DFT results

We ran PET-OMat-S (machine-learned potential) on Na3BrI2 (#1) (Cm site ordering, fraction of unlike pairs = 56%) and found that its energy relative to the Imm2 ordering is 0.000 meV/atom.